Calculations on KRuIrSb2 (P4/nmm) with r2SCAN yield a net magnetic moment of 0.00 μB/formula unit.
With r2SCAN, we obtain for tetragonal BaLa2SiN4 (No. 122) a net magnetic moment of 0.00 μB/formula unit.